Compound & Space group & Case & Theory & Remark & Result \\
\hline
Hf₃Ge(110) on GaP(110) & - & - & r2SCAN+rVV10 with HSE06 band edges & this method failed a lab check: a barrier's change between two metals on one substrate & electron barrier 1.20 eV; hole barrier 1.01 eV \\
LiAlSi2O6 & C2/c & Si vacancy, in the growth that favours it most & r2SCAN with HSE06 band edges & further charges may be stable & formation energy with Fermi level in mid gap 3.57 eV \\
C₇H₁₁NO₄ & P2₁ & at p = 4 GPa & DD-r2SCANH & - & computed smallest direct gap 8.047 eV \\
SrSi₆N₈ & Imm2 & - & DFT-r2SCAN & - & rms displacement at 298 K (Sr, a) 0.112 Å; rms displacement at 298 K (Sr, b) 0.109 Å; rms displacement at 298 K (Sr, c) 0.112 Å; rms displacement at 298 K (Si, a) 0.055 Å; rms displacement at 298 K (Si, b) 0.056 Å; rms displacement at 298 K (Si, c) 0.052 Å \\